Computed values

crystal	space group	method	result
ZnAl5	Cm	r2SCAN	nearest-neighbour Zn–Al distance 2.78 angstrom; closest Al–Al contact distance 2.79 angstrom
Ag3Mg9Ca	C2/m, monoclinic	r2SCAN	closest Ag–Ag contact distance 2.83 angstrom; nearest-neighbour Mg–Ag distance 2.83 angstrom; nearest-neighbour Ca–Mg distance 3.47 angstrom
La4SiTe3	P2/c	r2SCAN+rVV10	nearest-neighbour La–Si distance 3.01 angstrom; nearest-neighbour La–Te distance 3.20 angstrom
ZnRh5Sc4	P4/mmm, tetragonal	r2SCAN	nearest-neighbour Rh–Zn distance 2.66 angstrom; nearest-neighbour Sc–Rh distance 2.72 angstrom